Simulation summary

P6₃mc CdS (11-20) covered by Pm-3n V₃Si (110) was studied in r²SCAN+rVV10 (remark: this method failed a lab check: work of separation), where its work of separation equals 2.58 J m⁻².
In the lab, TiAl (P4/mmm) shows a shear modulus of 61.6 GPa (single crystal, unrelaxed, resolved on {111}<11-2> slip system, from measured elastic constants) and a Young's modulus of 176 GPa. Within PET-OMAD-S (machine-learned potential), TiAl (space group P-6m2) is found to have a Voigt–Reuss–Hill shear modulus of 54.22 GPa, an isotropic Young's modulus in the Voigt–Reuss–Hill (VRH) scheme of 134.7 GPa, a single-crystal elastic constant C11 of 137.6 GPa, a single-crystal elastic constant C12 of 61.87 GPa, a single-crystal elastic constant C13 of 48.39 GPa and a single-crystal elastic constant C33 of 196.8 GPa.
Within r2SCAN, Na₂MgGeS₄ (space group I-4) is found to have a 4s-projected electron count per Ge site in the occupied bands of 1.2, a centroid of the occupied Ge 4s PDOS (E_VBM = 0) of -9.39 eV, a 4p-projected electron count per Ge site in the occupied bands of 2.2, a 3p-projected electron count per S site in the occupied bands of 5.0 and a centroid of the occupied S 3p PDOS (E_VBM = 0) of -1.36 eV.
Within r²SCAN+rVV10, CrGeON (space group P4/nmm) is found to have a density of states at the Fermi level of 0.17 per eV per atom.
Ba₂Nb₂O₇ (space group C2/m) (at T = 300 K) was studied in r2SCAN, where its κL along a in a single 100 nm grain equals 2.2 W m-1 K-1, its lattice thermal conductivity along the b axis within a single 100 nm grain equals 1.3 W m-1 K-1 and its lattice thermal conductivity along the c axis within a single 100 nm grain equals 1.5 W m-1 K-1.
Within r2SCAN, Pt₂Cu₅Ge (space group Pbam) is found to have a V/N of 13 Å³ per atom.
A neutral Si vacancy (next to 4 Ga, 1 Si and 5 W) in W2GaSi3 (space group P4mm) (24-atom cell, from the pure elements) was studied in r2SCAN, where its formation energy equals 2.8 eV.
Within r²SCAN+D3(BJ), GaBrCl₂ (space group P1) is found to have a lowest q = 0 optical phonon frequency ν_opt (minus sign if imaginary) of 78.07 cm⁻¹.
Au₄AlSn (space group C2/m) was studied in r2SCAN, where its spectral reflectance R(λ) at 450 nm equals 68 %, its spectral reflectance R(λ) at 550 nm equals 71 %, its spectral reflectance R(λ) at 633 nm equals 72 % and its spectral reflectance R(λ) at 650 nm equals 72 %.
Li₃PrBi₂ (space group P-3m1) was studied in HSE06, where its intrinsic S at room temperature equals -9 μV K⁻¹, its intrinsic S at 600 K equals -6 μV K⁻¹ and its intrinsic S at 900 K equals -2 μV K⁻¹.
AuAlO2 (space group I-42d) was studied in r2SCAN, where its density of electronic states g(E) within roughly 0.2 eV on either side of the Fermi level equals 0.385 states/eV per atom.
Within r2SCAN, ScPt₅Si (space group P4/mmm) is found to have a Drude plasma frequency in the a direction of 4.8 eV and an ωp (E ∥ c) of 3.8 eV.